DFT results

We ran HSE06 on high-temperature monoclinic bismuth phosphate and found that its electronic permittivity is 3.65, its refractive index is 1.91, its birefringence is 0.117, its reflectance below the gap is 0.098 and its electronic polarisability is 9.13 Å³ per formula unit.
We ran r2SCAN on Zr6Cu2PN in No. 12 and found that its formation energy is -0.80 eV per atom.